RaGe₄O₉ [P321]
functional: AMSET (on r²SCAN's bands)
mobility of electrons in the photodiode: 37.0 cm²/(V s)
mobility of holes in the photodiode: 1.0 cm²/(V s)